Within DFT-PBE, tetragonal La2RuAlO6 (I4/m, no. 87) (remark: another spin order may be lower) is found to have a total spin moment per formula unit of 0.99 μB.
Within DFT-r2SCAN, orthorhombic Fe5Al6 (Immm, no. 71) is found to have a net magnetic moment per formula unit of 0.00 μB.
Within DFT-r2SCAN, tetragonal Hf2ZrC2N (P4/nmm, no. 129) is found to have a magnetic moment per formula unit of 0.00 μB.
Ba2La2Mn4O11 (Cmmm) was studied in PBE+U (remark: other calculations of this phase find no net moment), where its net moment per formula unit equals 16.00 μB.
orthorhombic Ba3RuO5 (Immm, no. 71) was studied in DFT-r2SCAN (remark: other calculations of this phase find no net moment), where its total magnetic moment equals 2.00 μB/formula unit.
tetragonal CaTiN2 (P4/nmm, no. 129) was studied in DFT-r2SCAN, where its total spin moment equals 0.00 μB per formula unit.
tetragonal Mg36RuIr17 (P4/mmm, no. 123) was studied in DFT-r2SCAN, where its total magnetic moment equals 0.00 μB per formula unit.
monoclinic InNbO3 (P2_1/c, no. 14) was studied in r2SCAN+rVV10, where its net moment equals 0.00 μB/formula unit.
Within r2SCAN+rVV10, tetragonal Hf4NbTe4 (I4/m, no. 87) is found to have a net moment of 0.00 μB per formula unit.
Within DFT-r2SCAN, ThZnAsN (P4/nmm) is found to have a net magnetic moment per formula unit of 0.00 μB.
Within DFT-r2SCAN, Fe2Al (P-3m1) is found to have a magnetic moment of 4.80 μB per formula unit.
Within r2SCAN+U, monoclinic Cu(IO3)2 (P2_1, no. 4) is found to have a magnetic moment of 0.00 μB/formula unit.
monoclinic Ni6Zn5Al (P2/m, no. 10) was studied in DFT-r2SCAN, where its magnetic moment equals 0.00 μB per formula unit.
hexagonal YCuTe2 (P6_3mc, no. 186) was studied in DFT-r2SCAN, where its magnetic moment equals 0.00 μB per formula unit.
Within r2SCANh, monoclinic Nb2O4F (P2_1/c, no. 14) is found to have a magnetic moment of 0.00 μB per formula unit.
Within DFT-HSE06, tetragonal Ba(N3)F (P4/nmm, no. 129) is found to have a total magnetic moment of 0.00 μB per formula unit.
Within r2SCAN+rVV10, orthorhombic RbBO2 (Cmc2_1, no. 36) is found to have a total spin moment of 0.00 μB per formula unit.
AgReO3 (Pn-3) was studied in DFT-r2SCAN (remark: the magnetic order is undecided), where its net moment per formula unit equals 0.31 μB.
monoclinic SrFeO2Cl (C2/m, no. 12) was studied in HSE12s (remark: not the ground state), where its net moment equals 5.0 μB/formula unit.
monoclinic Ba2Sr2Pd3 (C2/m, no. 12) was studied in DFT-r2SCAN, where its total magnetic moment per formula unit equals 0.27 μB.
Within DFT-r2SCAN, orthorhombic BaRhIn2 (Cmcm, no. 63) is found to have a net magnetic moment per formula unit of 0.00 μB.
Within DFT-r2SCAN, orthorhombic BaTi4O9 (Pmmn, no. 59) is found to have a total spin moment per formula unit of 0.00 μB.
Within DFT-r2SCAN, orthorhombic Pd14CuGa (Amm2, no. 38) is found to have a total magnetic moment of 3.44 μB/formula unit.
Within PBE+U, monoclinic Fe4Mn3SnO12 (C2/m, no. 12) (remark: another spin order may be lower) is found to have a net moment of 3.26 μB per formula unit.